When TaSbO5 [Cmmm] is calculated with r²SCAN+rVV10, the cell volume V is 512.7 Å³ and the number of formula units Z is 4.
We ran r²SCAN on TaWB₆ [R3m] and found that its cell volume V (hexagonal axes) is 226.8 Å³ and its number of atoms in the cell is 24.
We ran PBE on InN [F4̄3m] and found that its cell volume V is 130.5 Å³ and its number of atoms in the cell is 8.
We ran r²SCAN on LaCu₂Zn₃ [P6/mmm] and found that its cell volume V is 101.0 Å³, its number of atoms in the cell is 6 and its volume per atom is 16.83 Å³.
We ran PBEsol on RuGa2 [Fddd] and found that its cell volume V (Z = 8) is 332.6 Å³ and its volume per atom is 13.86 Å³.
We ran PBEsol on La₈N₂P₄BiSb [Amm2] and found that its cell volume V (32 atoms) is 888.2 Å³.
We ran r²SCAN on melilite-type Ba₂MgSi₂O₇ and found that its cell volume V (24 atoms) is 366.0 Å³.
We ran SevenNet-l3i5 (machine-learned potential) on Nb₂Mn₃Si [R3̄m] and found that its cell volume V (hexagonal axes) is 240.7 Å³ and its number of atoms in the cell is 18.
When ThFe3Ni2 [P6/mmm] is calculated with r²SCAN, the cell volume V is 89.10 Å³ and the number of formula units Z is 1.
When LaNi₄Ge [Cmmm] is calculated with r²SCAN, the cell volume V is 174.5 Å³ and the number of formula units Z is 2.
We ran r²SCAN+U+rVV10 on Sn₂VO₅ [P2₁/c] and found that its cell volume V (32 atoms) is 410.6 Å³ and its volume per atom is 12.83 Å³.
When ZrTiTa₂Si₂ [P4mm] is calculated with HSE06, the cell volume V is 103.7 Å³ and the number of formula units Z is 1.
When Au2GaAlSe4 [I-42m] is calculated with r²SCAN, the cell volume V is 391.1 Å³, the number of atoms in the cell is 16 and the volume per atom is 24.44 Å³.
When RbNaLi₂O₂ [Pmn2₁] is calculated with SevenNet-0 (machine-learned potential), the cell volume V is 204.3 Å³, the number of formula units Z is 2 and the volume per atom is 17.03 Å³.
We ran r²SCAN on InGaAsTe [R3m] and found that its cell volume V (hexagonal axes) is 287.5 Å³ and its number of formula units Z is 3.
We ran r²SCAN on Ruddlesden-Popper Sr₂NdMn₂O₇ and found that its cell volume V (24 atoms) is 294.7 Å³.